{"compound": "α-PbO2-type magnesium fluoride", "method": "r2SCAN", "cell volume [Å³]": 128.4, "number of formula units Z": 4}